First-principles data

[r²SCAN+U] Ti23CrO48 [Cm]: volume of the conventional unit cell = 1716 Å³, number of formula units Z = 2
[HSE06] W2O5 [C2/c]: unit cell volume = 326.0 Å³, number of formula units Z = 4
[PBE] AlGaZnO4 [R3m]: volume of the unit cell (hexagonal axes) = 224.3 Å³, number of atoms in the cell = 21
[r²SCAN] Mo2BaN4 [I-4]: unit cell volume = 278.5 Å³, number of atoms in the cell = 14, volume per atom = 19.89 Å³
[r²SCAN+rVV10] Ge2InSbTe5 [P3m1]: cell volume V = 267.2 Å³, number of atoms in the cell = 9, volume per atom = 29.69 Å³
[LDA] cubic SrTiO3 [Pm-3m]: volume of the conventional unit cell (Z = 1) = 57.59 Å³
[HISS+SOC] CuNiLa2Ge2 [P-6m2]: unit cell volume = 130.3 Å³, number of formula units Z = 1
[r²SCAN] Al2Cu3Ru [Cmmm]: volume of the conventional unit cell = 153.1 Å³, number of formula units Z = 2, volume per atom = 12.76 Å³
[r²SCAN] Zr2Ti4C3As3 [C2/c]: unit cell volume (48 atoms) = 688.8 Å³, volume per atom = 14.35 Å³
[MACE-MPA-0 (machine-learned potential)] FeCrW2 [Fm-3m]: unit-cell volume (Z = 4) = 216.7 Å³
[PBEsol+D3(BJ)] Au2Cs4SbP [Amm2]: volume of the conventional unit cell = 545.7 Å³, number of formula units Z = 2, volume per atom = 34.10 Å³
[rVV10] CF5NS2 [P-1]: unit cell volume (18 atoms) = 265.2 Å³